Q: What does r2SCAN+rVV10 shifted to the HSE06 gap give for C12H10Cl3NO3S (#11)?
A: The absorption threshold for vertical transitions at α = 1 μm⁻¹ is 4.92 eV, the calculated energy difference ΔE (absorption onset minus band gap) is 0.11 eV, the absorption threshold for vertical transitions at α = 10 μm⁻¹ is 5.01 eV, the direct contribution to the absorption coefficient at 589 nm is 0.00 per μm and the limiting efficiency of a 0.5-micrometre-thick solar cell based on the direct absorption spectrum is 0.0 %.

Task: estimate the hybrid DFT (HSE06) result for Au on Si's site next to interstitial C in diamond cubic Si (Fd-3m) (remark: Au_Si–C_i can rearrange into a lower defect; shallow levels aren't counted).
Answer: most negative stable charge state -2 e

Task: estimate the HSE06 + spin-orbit coupling result for electrons in boron nitride (#194).
Answer: maximum power factor divided by relaxation time at 300 K 17 ×10¹⁰ W/(m K² s), maximum power factor divided by relaxation time at 600 K 50 ×10¹⁰ W/(m K² s) and maximum power factor divided by relaxation time at 900 K 91 ×10¹⁰ W/(m K² s)

Q: What does r2SCAN+rVV10 shifted to the HSE06 gap give for BaAlSbSe4 (#11)?
A: The refractive index n for 589 nm light polarised at 4° to the c axis is 2.85, the 589 nm index of refraction with vibration direction approximately normal to (100) is 2.89 and the refractive index for 589 nm light polarised parallel to the b-axis is 2.93.

Q: What does r2SCAN+U give for YbPuO4 (#166)?
A: The formation energy relative to the convex hull is 0.0 meV per atom and the theoretical density is 10.79 g/cc.

Q: What does HSE06+D3 give for Ag2RhSiSe5 (P21/m)?
A: The volume is 22.2 A^3/atom.

Task: estimate the r2SCAN+rVV10 result for NbSeS (#164).
Answer: EFG Vzz (S) -2.35 ×10²¹ V/m², quadrupole asymmetry parameter for sulfur 0.00, unsigned quadrupole coupling constant (QCC) of S 3.95 MHz and highest zero-field quadrupole resonance frequency of the S nuclei 1.98 MHz

Task: estimate the DFT (r2SCAN) result for KSrNbMoO6 (Fddd).
Answer: calculated energy gap 0.00 eV